r2SCAN gives In3Mg6Ba2 [P-62m] an avg. Bader charge (Ba) of 1.21 e, an avg. Bader charge (Mg) of 0.88 e and an avg. Bader charge (In) of -2.56 e. HSE06 + SOC gives electron carriers in Sn3SeS2 [P-3m1] an absolute Seebeck coefficient S(T = 300 K) at doping level N = 1e+18 cm⁻³ of -210 μV K⁻¹, an absolute Seebeck coefficient S(T = 300 K) at doping level N = 1e+19 cm⁻³ of -244 μV K⁻¹, an absolute Seebeck coefficient S(T = 300 K) at doping level N = 1e+20 cm⁻³ of -81 μV K⁻¹ and an absolute Seebeck coefficient S(T = 300 K) at doping level N = 1e+21 cm⁻³ of -25 μV K⁻¹. r2SCAN gives Al4Cu2Ir [Cmmm] an incompressibility of 150 GPa. vdW-DF-C09 predicts that NiPtTe4 [P2/m] has a lowest optical-branch frequency at the BZ center (negative for an imaginary mode) of 77.95 cm⁻¹. r²SCAN + SOC predicts that hexaindium heptasulfide (In6S7) [P21/m] (remark: The undoped crystal's own electrons and holes change the coefficient by 10 μV/K or more up to 10¹⁸ per cm³ at 600 K and up to 10¹⁹ at 900 K, and the second set's often at heavier doping and lower temperature too. Those values, of which some even have their sign reversed, hang on the gap, and on giving electrons and holes the same relaxation time. r2SCAN usually makes a gap too narrow. HSE06 gives these bands a gap of 0.81 eV) has a σ/τ (undoped, best-conducting axis, 300 K) of 0.00017 ×10¹⁸ per Ω m s, a σ/τ (undoped, best-conducting axis, 600 K) of 0.044 ×10¹⁸ per Ω m s, a σ/τ (undoped, best-conducting axis, 900 K) of 0.38 ×10¹⁸ per Ω m s, a σ_2/τ (undoped, 300 K) of 0.00016 ×10¹⁸ per Ω m s, a σ_2/τ (undoped, 600 K) of 0.040 ×10¹⁸ per Ω m s and a σ_2/τ (undoped, 900 K) of 0.31 ×10¹⁸ per Ω m s. MACE-MPA-0 (machine-learned potential) gives NiCo5Ir [I4mm] a cell volume per atom of 11.6 Å³ per atom. r²SCAN+rVV10 predicts that Bi at the S position (Bi_{S}) in a sheet of SnSSe (1 in 12) has a total magnetic moment per cell of 1 Bohr magnetons and a largest local magnetic moment (spin contribution) of 0.336 Bohr magnetons. r2SCAN predicts that BeSiSb2 [I-42d] has a calculated E_g of 0.63 eV. BLYP gives Hf2Al [P-62m] (remark: without LO-TO splitting) a highest Γ-point phonon frequency of 300 cm⁻¹. r²SCAN+rVV10 predicts that C4H4N2NiO10V4 [Cmcm] has an occupation n_3d per Ni atom of 8.2, a nickel 3d band centre (filled states only, valence band top at zero) of -3.02 eV, an occupation n_3d per V atom of 3.0, a vanadium 3d band centre (filled states only, valence band top at zero) of -4.79 eV, an occupation n_2p per C atom of 2.4 and a carbon 2p band centre (filled states only, valence band top at zero) of -6.75 eV. r²SCAN+rVV10 predicts that CsAtCl6 [R-3m] has a shortest At–Cl bond length of 2.55 angstrom and a shortest Cs–Cl bond length of 3.62 angstrom. HSE06 + SOC predicts that holes in AlWO4 [C2/m] (remark: The holes are so heavy that they may hop rather than move in bands, which the calculation assumes) has an absolute Seebeck coefficient S(T = 900 K) at doping level N = 1e+18 cm⁻³ of 840 μV K⁻¹, an absolute Seebeck coefficient S(T = 900 K) at doping level N = 1e+19 cm⁻³ of 642 μV K⁻¹, an absolute Seebeck coefficient S(T = 900 K) at doping level N = 1e+20 cm⁻³ of 443 μV K⁻¹ and an absolute Seebeck coefficient S(T = 900 K) at doping level N = 1e+21 cm⁻³ of 240 μV K⁻¹. r²SCAN+rVV10 predicts that foordite (tin niobate) has a calculated minimum direct band gap of 1.98 eV. r2SCAN predicts that Ti4CoRh [P4/mmm] has an unscreened Drude plasma frequency ħω_p of 3.60 eV, a minimum Drude plasma frequency over polarization directions of 2.05 eV, a lowest plasmon energy of 11.63 eV, a total solar absorptance of an opaque surface of 41 %, a luminous transmittance of a 10 nm thick film of 16 % and a spectral width of the hyperbolic regime of 0.00 eV. r2SCAN predicts that Zn4AuMn [P6/mmm] has a real part of the dielectric function at 633 nm of -3.8 and a dielectric loss factor ε″ at 633 nm wavelength of 23. LDA gives ordered Sc0.25Ga0.25Al0.5N [P-42m] (+0.5% biaxial strain in the (001) plane) a calculated direct band gap of 3.330 eV. r2SCAN gives La6CS5 [C2/m] an average QTAIM atomic volume of La of 22.5 Å3, an average QTAIM atomic volume of C of 22.2 Å3 and an average QTAIM atomic volume of S of 28.5 Å3. r2SCAN gives uranyl metavanadate (UV2O8) [Pnma] a splitting of the top two valence bands of 0.00 eV. r2SCAN predicts that the 119Sn Mössbauer spectrum of ScSn [Pnma] has a Sn isomer shift relative to CaSnO3 or SnO2 of 1.89 mm/s, a Sn quadrupole splitting of 1.01 mm/s, a principal EFG component V_zz at the Sn site of -11.8 ×10²¹ V/m² and an EFG asymmetry parameter η at the Sn site of 0.43. PBEsol predicts that Fe at the Pd position (Fe_{Pd}) in AlCuPd2 [I4/mmm] (6.25% Fe) has a density of states within about 0.4 eV of the Fermi energy of 0.332 states/eV per atom, a spin polarization ratio near the Fermi energy of -23.67 %, a total magnetic moment per cell of 1.679 Bohr magnetons and a largest local magnetic moment (spin contribution) of 2.130 Bohr magnetons. r²SCAN+U gives Mn2YBaO5 [P4/mmm] a single-crystal elastic constant C11 of 285 GPa, a single-crystal elastic constant C12 of 153 GPa, a single-crystal elastic constant C13 of 61.7 GPa, a single-crystal elastic constant C33 of 180 GPa, a single-crystal elastic constant C44 of 56.9 GPa and a single-crystal elastic constant C66 of 126 GPa. r2SCAN gives cesium tellurate (Cs2TeO4) [Pnma] a shear modulus of elasticity of 7 GPa and an E-modulus of 19 GPa. r²SCAN+rVV10 predicts that C10H8AgN3O2 [P2/c] has a m*_h,b of 0.82 mₑ and an effective mass of holes at 8° to the c-axis of 10 mₑ. r²SCAN+rVV10 predicts that Sc3S2 [R-3m] has a maximum local moment m_max of 0.23 Bohr magnetons, a spontaneous magnetization of 0.12 T, a magnitude of the spin polarisation of the Fermi-level density of states of 37 % and an energy gain of the FM state over the most stable alternative spin configuration of 5 meV per magnetic atom.